| formula | symmetry | method | result |
|---|---|---|---|
| Ba3 Pb1 S4 | P4/mmm, No. 123 | mBJ | mh* (harmonic average over directions) 0.407 m0 |
| Bi1 Rb2 Te4 U1 | P2/m, No. 10 | HSE06 | calculated lowest direct bandgap 1.20 eV |
| Ba2 Mo3 O10 | C2/m, No. 12 | r2SCAN+U | 11 component of the elastic stiffness tensor in Voigt notation 233 GPa; 12 component of the elastic stiffness tensor in Voigt notation 86.3 GPa; 13 component of the elastic stiffness tensor in Voigt notation 59.6 GPa; 22 component of the elastic stiffness tensor in Voigt notation 167 GPa; 23 component of the elastic stiffness tensor in Voigt notation 70.1 GPa; 33 component of the elastic stiffness tensor in Voigt notation 135 GPa |
| Ni2 Sc3 | P-3m1, No. 164 | r²SCAN | mean ε2 over 800–2500 nm (interband only, no Drude term) 29 |